Calculated properties

| crystal | symmetry | method | result |
|---|---|---|---|
| Ag$_{6}$PtF$_{12}$ (silver platinum fluoride) | R$\bar{3}$, rhombohedral | DFT-r2SCAN | local magnetic moment on Ag 0.21 μ_B |
| InO$_{3}$Pr perovskite | - | DFT-r2SCAN | max. phonon frequency 618 cm-1; highest zone-centre LO frequency 618 cm-1; average phonon frequency ⟨ω⟩ 294 cm-1; equivalent Debye temperature for the first phonon frequency moment 564 K; largest gap in the vibrational density of states (VDOS) 15 cm-1; phonon zero-point energy E$_{ZP}$ 54.7 meV/atom |